DFT results

Compound & Space group & Functional & Remark & Result \\
\hline
ScTiCo2 & I4/mmm & DFT-PBEsol & - & cell volume V 108.9 Å³; number of formula units Z 2; volume per atom 13.61 Å³ \\
WSn3S3Se5 & Pm & r2SCAN+rVV10 & - & volume of the unit cell 297.0 Å³; number of formula units Z 1; volume per atom 24.75 Å³ \\
Pb$_{2}$Bi$_{2}$Fe$_{2}$ZrTiO$_{12}$ & C2, no. 5 & DFT-r2SCAN & not the ground state & unit cell volume 551.2 Å³; number of formula units Z 2 \\
AgHfS$_{2}$ & R3m, no. 160 & DFT-PBE & - & cell volume V (hexagonal axes) 233.3 Å³; number of atoms in the cell 12; volume per atom 19.44 Å³ \\
RuCu$_{2}$Al$_{4}$ & Cmmm, no. 65 & DFT (LDA) & - & unit cell volume (Z = 2) 194.9 Å³ \\
SrAg$_{2}$Te$_{2}$ & P$\bar{3}$m1, no. 164 & PET-OMat-S (machine-learned potential) & - & unit cell volume (Z = 1) 149.3 Å³; volume per atom 29.86 Å³ \\
Zn$_{3}$Pb$_{3}$Se$_{5}$Te & P3m1, no. 156 & PET-OMAD-S (machine-learned potential) & - & volume of the conventional unit cell 356.1 Å³; number of formula units Z 1 \\
Al$_{3}$Co$_{2}$ & P$\bar{3}$m1, no. 164 & optB88-vdW & - & conventional cell volume 67.96 Å³; number of formula units Z 1 \\
Y$_{2}$Pd$_{2}$Al & P4/mbm, no. 127 & DFT-r2SCAN & - & unit cell volume (Z = 2) 211.2 Å³; volume per atom 21.12 Å³ \\
MgMnSe$_{2}$ & P$\bar{4}$m2, no. 115 & DFT-r2SCAN & - & unit-cell volume 103.9 Å³; number of atoms in the cell 4 \\
ScC$_{2}$O$_{4}$Br$_{3}$ & C2/m, no. 12 & DFT-r2SCAN & - & conventional cell volume (40 atoms) 930.0 Å³; volume per atom 23.25 Å³ \\
Ba$_{2}$SrCaP$_{2}$O & Immm, no. 71 & SevenNet-0 (machine-learned potential) & - & unit cell volume 382.7 Å³; number of atoms in the cell 14 \\
manganese diboride & P6/mmm, no. 191 & DFT-r2SCAN & not the ground state; doubtful & conventional cell volume 23.94 Å³; number of atoms in the cell 3 \\
trigonal potassium hexafluorogermanate & - & DFT-PBEsol & - & unit cell volume 127.5 Å³; number of atoms in the cell 9 \\
Ge2P2S6 & P3 & r2SCAN+D4 & - & volume of the conventional unit cell 228.0 Å³; number of atoms in the cell 10 \\
PdB & Fm-3m & DFT-r2SCAN & - & unit cell volume (Z = 4) 89.60 Å³ \\